Calculated properties

With r2SCAN, we obtain for the (010) Co1 Ho6 Te2 surface [No. 38] an E_vac − E_F of 3.03 eV.

With PBEsol, we obtain for the (20-25) Cu3 Ir1 Mg2 surface [No. 166] an E_vac − E_F of 4.01 eV.

With r2SCAN, we obtain for the (100) Co2 Ga1 V1 surface [No. 225] (outermost layer VGa, subsurface 2 Co) an E_vac − E_F of 4.14 eV.

Calculations on the (133) Mo4 V1 W4 surface [No. 69] with r2SCAN yield an E_vac − E_F of 4.67 eV.

With HSE06, we obtain for the (100) Al1 Mg4 Pd1 surface [No. 97] (6.7 Å thick film) an E_vac − E_F of 3.27 eV.

With r2SCAN, we obtain for the (110) Ga2 O1 Ti6 surface [No. 225] (outermost layer 2 Ti, subsurface Ti₂Ga₂O) an E_vac − E_F of 3.50 eV.

Calculations on the (105) ThCr2Si2-type LaIr₂Si₂ surface with r2SCAN yield an E_vac − E_F of 3.49 eV.

With r2SCAN, we obtain for the (110) Co1 Zr2 surface [No. 140] (outermost layer 2 Zr, subsurface Zr) an E_vac − E_F of 3.48 eV.